Q: What does r²SCAN give for BaSi7P10 in P1?
A: The unit cell volume (Z = 1) is 372.2 Å³.

Q: What does r²SCAN give for Zr5Te2S2 in C2/m?
A: The cell volume V (18 atoms) is 406.7 Å³.

Task: estimate the r²SCAN result for CoCu in R-3m.
Answer: unit cell volume (hexagonal axes) 67.38 Å³ and number of atoms in the cell 6

Task: estimate the PET-OMat-S (machine-learned potential) result for AgBaSi in P6_3/mmc.
Answer: volume of the unit cell 171.4 Å³ and number of formula units Z 2

Q: What does revTPSS give for ZrSc2Al9 in P-3m1?
A: The unit-cell volume (Z = 1) is 203.3 Å³.

Task: estimate the PET-MAD-S 1.6 (machine-learned potential) result for In3AlN4 in Pm-3m.
Answer: conventional cell volume 93.25 Å³, number of atoms in the cell 8 and volume per atom 11.66 Å³

Task: estimate the r²SCAN result for B2 AlY.
Answer: volume of the unit cell (2 atoms) 46.73 Å³

Task: estimate the r²SCAN result for Zr8Co2N in C2/m.
Answer: unit-cell volume 415.5 Å³ and number of atoms in the cell 22

Q: What does HSE give for WMoRu5Ag in Amm2?
A: The unit cell volume (Z = 2) is 225.5 Å³ and the volume per atom is 14.10 Å³.

Task: estimate the PET-OMat-S (machine-learned potential) result for Li4NCl in R-3m.
Answer: unit-cell volume (hexagonal axes) 228.3 Å³, number of formula units Z 3 and volume per atom 12.68 Å³

Task: estimate the r²SCAN result for Al2Zn2Ce in I4/mmm.
Answer: unit-cell volume (Z = 2) 191.4 Å³

Q: What does r²SCAN give for Pb2ZnMgAs4 in I-4?
A: The conventional cell volume (16 atoms) is 446.8 Å³ and the volume per atom is 27.92 Å³.

Q: What does MACE-MPA-0 (machine-learned potential) give for Hf3NbO8 in P4/mmm?
A: The unit cell volume is 129.9 Å³, the number of atoms in the cell is 12 and the volume per atom is 10.82 Å³.

Task: estimate the r²SCAN result for AlCa2SrO4F in I4/mcm.
Answer: volume of the unit cell (36 atoms) 454.0 Å³ and volume per atom 12.61 Å³

Q: What does SevenNet-0+D3(BJ) (machine-learned potential) give for AlB3N4 in Pmm2 (remark: doubtful: it relaxed to a cell whose proportions differ from the given one's by over 8%)?
A: The unit cell volume (8 atoms) is 73.96 Å³.

Task: estimate the PET-OMat-S (machine-learned potential) result for TaNb2HfC4 in R3m.
Answer: volume of the conventional unit cell (hexagonal axes) 279.0 Å³ and number of formula units Z 3

Task: estimate the r²SCAN result for TiSc5N6 in C2/m.
Answer: volume of the unit cell 263.3 Å³ and number of atoms in the cell 24

Task: estimate the GGA-PBE result for BaSrZr2O6 in Pmm2.
Answer: volume of the unit cell 148.8 Å³ and number of atoms in the cell 10

Task: estimate the OFR2 result for Co2CaSiP in Fmm2.
Answer: conventional cell volume 280.4 Å³ and number of formula units Z 4

Task: estimate the r²SCAN result for CrB-type GaLa in Cmcm.
Answer: unit-cell volume (Z = 4) 224.5 Å³

Q: What does GGA-PBEsol give for Ga2SiGeO6 in P31m?
A: The unit cell volume is 120.7 Å³, the number of atoms in the cell is 10 and the volume per atom is 12.07 Å³.

Q: What does r²SCAN give for Sn2Ga2Sr in I4/mmm?
A: The cell volume V (10 atoms) is 267.0 Å³.

Q: What does r²SCAN give for Pt7Sb in Fm-3m?
A: The unit cell volume is 509.1 Å³, the number of formula units Z is 4 and the volume per atom is 15.91 Å³.

Q: What does r²SCAN give for CoTiH4 in P4/nmm?
A: The conventional cell volume (Z = 2) is 75.36 Å³ and the volume per atom is 6.280 Å³.

Task: estimate the r2SCAN+U result for Np2RbCl8 in P-1.
Answer: unit cell volume (Z = 1) 292.6 Å³

Q: What does r2SCAN+rVV10 give for Bi2SnIn3 in C2/c?
A: The volume of the unit cell is 696.5 Å³ and the number of formula units Z is 4.

Q: What does revTPSS give for ScSb in P6_3/mmc?
A: The unit-cell volume (Z = 2) is 101.8 Å³.

Task: estimate the PET-OMat-S (machine-learned potential) result for TiO2 in P3_221.
Answer: cell volume V (Z = 3) 182.1 Å³ and volume per atom 20.24 Å³

Q: What does PET-MAD-S 1.6 (machine-learned potential) give for In5ZnCa in P4/mmm?
A: The volume of the conventional unit cell is 172.2 Å³ and the number of formula units Z is 1.

Task: estimate the r2SCAN+rVV10 result for WCu3Se5 in P3.
Answer: conventional cell volume (72 atoms) 1461 Å³ and volume per atom 20.29 Å³

Task: estimate the PET-OMat-S (machine-learned potential) result for NiVSi in F-43m.
Answer: unit cell volume (12 atoms) 163.6 Å³

Q: What does r²SCAN give for VW2Si6 in C2/m?
A: The unit-cell volume is 236.4 Å³ and the number of atoms in the cell is 18.